First-principles data

Ti$_{4}$CN$_{3}$ (Pm$\bar{3}$m, #221), As at infinite dilution | r2SCAN meta-GGA | arsenic heat of solution: 2.70 eV | heat of solution of arsenic at its solubility limit: 3.89 eV | As impurity relaxation volume Ω$_{rel}$: 14.7 Å³